Calculated properties

| Formula | Symmetry | Theory | Result |
|---|---|---|---|
| Cu6CrO8 | Pm-3 | r2SCAN+U | isochoric heat capacity (50 K) 34 J/(mol K); isochoric heat capacity (100 K) 112 J/(mol K); isochoric heat capacity (200 K) 230 J/(mol K); isochoric heat capacity (298 K) 290 J/(mol K); isochoric heat capacity (600 K) 350 J/(mol K); isochoric heat capacity (1000 K) 364 J/(mol K) |
| Ga4TiO8 | C2/m | r2SCAN, harmonic | ratio of the lowest phonon gap's upper edge to its lower (1 if there is no gap) by r2SCAN 1; zero-point energy by r2SCAN 73.1 meV per atom; vibrational entropy at 298 K by r2SCAN 221 J/(mol K) |
| Sc2TaCo | Imm2 | PBEsol+DMFT | electronic heat capacity coefficient γ 10.144 mJ/(mol K²) |
| RhSn2 | Fm-3m | PBEsol+DMFT | electronic heat capacity coefficient γ 2.733 mJ/(mol K²) |
| K4ZrTe4 | P42/nmc | r2SCAN+rVV10 | isochoric heat capacity (50 K) 129.6 J/(mol K); isochoric heat capacity (100 K) 185.4 J/(mol K); isochoric heat capacity (200 K) 212.4 J/(mol K); isochoric heat capacity (298 K) 218.7 J/(mol K); isochoric heat capacity (600 K) 223.2 J/(mol K); isochoric heat capacity (1000 K) 224.1 J/(mol K) |
| Zr2VB4 | Immm | PBEsol+DMFT | electronic heat capacity coefficient γ 6.664 mJ/(mol K²) |
| MgIn2GeN4 | I-42m | r2SCAN | isochoric heat capacity (50 K) 22.4 J/(mol K); isochoric heat capacity (100 K) 58.4 J/(mol K); isochoric heat capacity (200 K) 112.8 J/(mol K); isochoric heat capacity (298 K) 146.4 J/(mol K); isochoric heat capacity (600 K) 182.4 J/(mol K); isochoric heat capacity (1000 K) 192.8 J/(mol K) |
| EuPdGe | P21/c | r2SCAN | energy above hull 26 meV/atom; cohesive energy 4.22 eV/atom; states at Fermi level 0.50 per eV per atom; unenhanced Sommerfeld coefficient 3.57 mJ/(mol K²); density 8.35 g/cm³ |